Calculated properties

Li8PuS6 [R-3]
functional: DFT (r2SCAN)
in-plane electron effective mass m*_ab: 12 m_0